At the PET-OMat-S (machine-learned potential) level, Cs₈SeCl₅Br₂ (space group No. 12) (near pair) shows a pair interaction energy E_int (negative values indicate attraction) of 0.288 eV.
At the r²SCAN level, HfMo₁₁Ge₄ (space group No. 5) (pair in the middle configuration) (remark: doubtful) shows a pair interaction energy E_int (negative values indicate attraction) of 0.200 eV.
At the r²SCAN level, Ta4CrMo5C4N6 (space group P3m1) (close pair) (remark: doubtful: the cells may differ in a second way, such as a distortion that only some of them made, so their differences needn't come from the stated change) shows a pair interaction energy E_int (negative values indicate attraction) of -0.633 eV.